DFT results

At the r2SCAN+rVV10 level, C9H14CuF3O3S in P-1 shows a Pugh's ratio B/G of 2.25, a longitudinal acoustic velocity of 3.39 km s⁻¹, a shear sound velocity of 1.79 km s⁻¹, a mean acoustic wave velocity of 2.00 km s⁻¹, a Debye temperature of 283 K and a theoretical minimum κL of 0.88 W/(m·K).
At the r2SCAN+rVV10 shifted to the HSE06 gap level, Bi4GeSe7 in P-3m1, No. 164 shows a n∞ of 4.27, an ε∞ of 18.3, a real part of the complex refractive index at 589 nm of 5.88, a long-wavelength Δn of 0.199, a birefringence at 589 nm of 1.087 and a direct absorption onset at α = 1 μm⁻¹ of 1.28 eV.
According to PBEsol, Al3AuNb2 in R-3m, No. 166 has a lowest optical phonon frequency at Γ (imaginary shown as negative) of 93.95 cm^-1.
According to r2SCAN with HSE06 band edges, interstitial Mo in diamond cubic Si in Fd-3m has a photoluminescence linewidth at 300 K for recombination of a conduction-band electron with the defect in charge state +1 of 0.16 eV.
At the r2SCAN+U level, ordered Sr3.5Ca0.5CoFe3O12 in Amm2, No. 38 shows a magnitude of the Co quadrupole coupling constant of 195 MHz and a highest nuclear quadrupole resonance frequency of cobalt of 41.7 MHz.
At the r2SCAN+rVV10 level, ordered Hg0.5Cd0.5ReO4 in C2/m, No. 12 shows a CBM effective mass of 3.20 m_e.
At the r²SCAN level, Au12Zn6In in R-3 shows a 5p-projected electron count per In site in the occupied bands of 2.6 and a band center ε_5p − EF of occupied In states of -4.14 eV.
At the HSE06 + spin-orbit coupling level, a Hg0.125Zn0.8125Mg0.0625Te/Al0.125Ga0.875P0.125Sb0.875 heterostructure on GaSb(110) shows a valence band offset of Hg0.125Zn0.8125Mg0.0625Te with respect to Al0.125Ga0.875P0.125Sb0.875 of -0.591 eV, a calculated Eg(Hg0.125Zn0.8125Mg0.0625Te) of 1.62 eV and a calculated Eg(Al0.125Ga0.875P0.125Sb0.875) of 0.588 eV.
At the r2SCAN with HSE06 band edges level, a germanium dopant on a phosphorus site (Ge(P)) in Al2Ca5P6 in Pbam, No. 55 (4h position, fractional coordinates 0.01, 0.41, 0.5) shows a 0–0 transition energy for hole capture starting from charge state -1 of 0.67 eV, a dFC (hole capture, initial charge state -1) of 0.23 eV, an average phonon energy ⟨ħω⟩ for hole trapping at a defect of charge -1 of 36 meV, a lower limit on the Huang–Rhys factor for hole capture by a center of charge -1 of 6.4, a classical barrier height Eb for nonradiative h⁺ capture at q = -1 of 0.22 eV and a luminescence peak if a centre of charge -1 captures a hole radiatively of 0.44 eV.
At the r²SCAN level, TiCaAs2O8 in P-3, No. 147 shows an energy at which optical absorption first reaches 10 per micrometre of 3.716 eV, a R at 589 nm of 12.20 %, a real part of the complex refractive index at 589 nm of 2.073, a 589 nm extinction coefficient of 0.000, a real part of the complex refractive index at 193 nm of 1.630 and a 193 nm extinction coefficient of 0.880.
According to r²SCAN, BiSn4Ba in Immm, No. 71 has a Re εr at 633 nm wavelength of -14 and an absorptive part ε2 of the complex permittivity for 633 nm light of 19.
According to HISS+SOC, the (11-20) surface plane of AuBa2P in R3m, No. 160 (9.1 Å slab) has a valence band maximum below the vacuum level of 2.92 eV.